DFT results

r²SCAN+rVV10 run on α-Ta(110) on top of cubic FeCo(110) finished: work of separation = 5.24 J/m², shortest distance across = 2.60 Å, contact potential = -0.0117 eV